Computed values

TiPd2Sn, slab model of the (100) surface, ~8 Å slab cut parallel to {110} of the tetragonal parent structure, with Pt occupying the outermost Pd sites / PBEsol+DMFT / electronic heat capacity coefficient γ 11.396 mJ/(mol K²)